compound	space group	theory	remark	result
intermetallic BaPd	Cmcm	r2SCAN + spin-orbit coupling	The undoped crystal's own electrons and holes change the coefficient by 10 μV/K or more up to 10²⁰ per cm³ at 300 K, up to 10²¹ at 600 K and up to 10²¹ at 900 K, and the second set's often at heavier doping and lower temperature too. Those values hang on the overlap, and on giving electrons and holes the same relaxation time	undoped thermopower S at 300 K with relaxation time inversely proportional to the DOS -6 uV/K; undoped thermopower S at 600 K with relaxation time inversely proportional to the DOS -16 uV/K; undoped thermopower S at 900 K with relaxation time inversely proportional to the DOS -23 uV/K
anti-Ruddlesden-Popper Ba4Sb2O	-	r2SCAN + spin-orbit coupling	The undoped crystal's own electrons and holes change the coefficient by 10 μV/K or more up to 10¹⁸ per cm³ at 900 K, and the second set's often at heavier doping and lower temperature too. Those values hang on the gap, and on giving electrons and holes the same relaxation time. r2SCAN usually makes a gap too narrow. HSE06 gives these bands a gap of 0.95 eV	undoped thermopower S at 600 K with relaxation time inversely proportional to the DOS -394 uV/K; undoped thermopower S at 900 K with relaxation time inversely proportional to the DOS -313 uV/K
indium sulfide In2S3	I4_1/amd	r2SCAN + spin-orbit coupling	-	undoped thermopower S at 900 K with relaxation time inversely proportional to the DOS -735 uV/K
Cu1 Sb1 Sr1 Te3	P2_1/m	r2SCAN + spin-orbit coupling	The undoped crystal's own electrons and holes change the coefficient by 10 μV/K or more up to 10¹⁹ per cm³ at 600 K and up to 10²⁰ at 900 K, and the second set's often at heavier doping and lower temperature too. Those values, of which some even have their sign reversed, hang on the gap, and on giving electrons and holes the same relaxation time. r2SCAN usually makes a gap too narrow. HSE06 gives these bands a gap of 0.89 eV	undoped thermopower S at 300 K with relaxation time inversely proportional to the DOS -716 uV/K; undoped thermopower S at 600 K with relaxation time inversely proportional to the DOS -336 uV/K; undoped thermopower S at 900 K with relaxation time inversely proportional to the DOS -199 uV/K
KC6O3NH2Cl2	P-1	r2SCAN + spin-orbit coupling	-	undoped thermopower S at 900 K with relaxation time inversely proportional to the DOS 852 uV/K
As2 Ba3 P1	P-62m	r2SCAN + spin-orbit coupling	The undoped crystal's own electrons and holes change the coefficient by 10 μV/K or more up to 10¹⁸ per cm³ at 600 K and up to 10²⁰ at 900 K, and the second set's often at heavier doping and lower temperature too. Those values, of which some even have their sign reversed, hang on the gap, and on giving electrons and holes the same relaxation time. r2SCAN usually makes a gap too narrow. HSE06 gives these bands a gap of 0.91 eV	undoped thermopower S at 300 K with relaxation time inversely proportional to the DOS -880 uV/K; undoped thermopower S at 600 K with relaxation time inversely proportional to the DOS -516 uV/K; undoped thermopower S at 900 K with relaxation time inversely proportional to the DOS -349 uV/K
CaBi2O6	P42/mnm	r2SCAN + spin-orbit coupling	The undoped crystal's own electrons and holes change the coefficient by 10 μV/K or more up to 10¹⁹ per cm³ at 300 K, up to 10²⁰ at 600 K and up to 10²¹ at 900 K, and the second set's often at heavier doping and lower temperature too. Those values, of which some even have their sign reversed, hang on the gap, and on giving electrons and holes the same relaxation time. r2SCAN usually makes a gap too narrow. HSE06 gives these bands a gap of 0.99 eV	undoped thermopower S at 300 K with relaxation time inversely proportional to the DOS -232 uV/K; undoped thermopower S at 600 K with relaxation time inversely proportional to the DOS -147 uV/K; undoped thermopower S at 900 K with relaxation time inversely proportional to the DOS -118 uV/K
Bi3InS6	Cmc21	HSE06 + spin-orbit coupling	-	undoped thermopower S at 900 K with relaxation time inversely proportional to the DOS -651 uV/K
Ba3 C3 N3 Rh1	P6_3/m	r2SCAN + spin-orbit coupling	The undoped crystal's own electrons and holes change the coefficient by 10 μV/K or more up to 10¹⁹ per cm³ at 600 K and up to 10²⁰ at 900 K, and the second set's often at heavier doping and lower temperature too. Those values, of which some even have their sign reversed, hang on the gap, and on giving electrons and holes the same relaxation time. r2SCAN usually makes a gap too narrow. HSE06 gives these bands a gap of 0.97 eV	undoped thermopower S at 300 K with relaxation time inversely proportional to the DOS -900 uV/K; undoped thermopower S at 600 K with relaxation time inversely proportional to the DOS -464 uV/K; undoped thermopower S at 900 K with relaxation time inversely proportional to the DOS -319 uV/K
Cu2 In2 S1 Te3	C2	r2SCAN + spin-orbit coupling	The undoped crystal's own electrons and holes change the coefficient by 10 μV/K or more up to 10¹⁸ per cm³ at 600 K and up to 10¹⁹ at 900 K, and the second set's often at heavier doping and lower temperature too. Those values, of which some even have their sign reversed, hang on the gap, and on giving electrons and holes the same relaxation time. r2SCAN usually makes a gap too narrow. HSE06 gives these bands a gap of 0.85 eV	undoped thermopower S at 300 K with relaxation time inversely proportional to the DOS -566 uV/K; undoped thermopower S at 600 K with relaxation time inversely proportional to the DOS -272 uV/K; undoped thermopower S at 900 K with relaxation time inversely proportional to the DOS -179 uV/K
lithium barium magnesium silicide Li2BaMg2Si2	R-3m	HSE06 + spin-orbit coupling	-	undoped thermopower S at 300 K with relaxation time inversely proportional to the DOS -25 uV/K; undoped thermopower S at 600 K with relaxation time inversely proportional to the DOS -17 uV/K; undoped thermopower S at 900 K with relaxation time inversely proportional to the DOS -17 uV/K
silver zinc gallium selenide AgZn2GaSe4	Pm	r2SCAN + spin-orbit coupling	The undoped crystal's own electrons and holes change the coefficient by 10 μV/K or more up to 10¹⁹ per cm³ at 300 K, up to 10²⁰ at 600 K and up to 10²⁰ at 900 K, and the second set's often at heavier doping and lower temperature too. Those values, of which some even have their sign reversed, hang on the gap, and on giving electrons and holes the same relaxation time. r2SCAN usually makes a gap too narrow. HSE06 gives these bands a gap of 0.53 eV	undoped thermopower S at 300 K with relaxation time inversely proportional to the DOS -101 uV/K; undoped thermopower S at 600 K with relaxation time inversely proportional to the DOS -81 uV/K; undoped thermopower S at 900 K with relaxation time inversely proportional to the DOS -73 uV/K